First-principles data

LaAuCu<sub>4</sub> [No. 216] | r2SCAN | volume 15.8 Å³ per atom